crystal, space group, method, plasma frequency [eV], rms Fermi velocity [×10⁵ m/s], resistivity times mean free path [×10⁻¹⁶ Ω m²], lowest plasma frequency [eV], highest plasma frequency [eV], resistivity times mean free path along best axis [×10⁻¹⁶ Ω m²]
monoclinic Ba5YTe6, "C2/m, monoclinic", r²SCAN+rVV10, 2.17, 5.27, 56.6, 1.99, 2.44, 45.7